Computed values

## amorphous As27Ge42Se31
r²SCAN results
remark: a learned potential made the glass
static dielectric constant: 20.701

## amorphous Hf0.39La0.35Zr0.26OxNy (N/(N+O) = 0.43)
r²SCAN results
remark: a learned potential made the glass
static dielectric constant: 26.211

## amorphous Si0.61H0.39 (1.882 g/cc)
r²SCAN results
remark: a learned potential made the glass
static dielectric constant: 10.269

## amorphous Sn47Ga25Zn23In5 oxide
r²SCAN results
remark: a learned potential made the glass
static dielectric constant: 13.437

## amorphous Si0.88Na0.12O1.82
r²SCAN results
remark: a learned potential made the glass
static dielectric constant: 4.508

## amorphous In2O3-GeO2-WO3 (31.2 mol% GeO2 and 27 mol% WO3, balance In2O3)
r²SCAN results
remark: a learned potential made the glass
static dielectric constant: 13.115

## amorphous La50Zr31Hf19 oxynitride with 12% N
r²SCAN results
remark: a learned potential made the glass
static dielectric constant: 24.6

## amorphous Zn48Sn28Si18In6 oxide
r²SCAN results
remark: a learned potential made the glass
static dielectric constant: 12.325

## amorphous Zn0.18Ge0.05Te0.77O1.82
r²SCAN results
remark: a learned potential made the glass
static dielectric constant: 19.3

## amorphous Hf0.58Al0.42OxNy (N/(N+O) = 0.43)
r²SCAN results
remark: a learned potential made the glass
static dielectric constant: 18.228